DFT results

trigonal Lu3C2 in No. 164; r2SCAN; density of states within about 0.2 eV of the Fermi energy 0.389 states/eV per atom; VRH shear modulus G 35.53 GPa; modulus of elasticity (Hill average) 89.49 GPa; elastic stiffness coefficient c11 194.4 GPa; elastic stiffness coefficient c12 46.44 GPa; elastic stiffness coefficient c13 13.31 GPa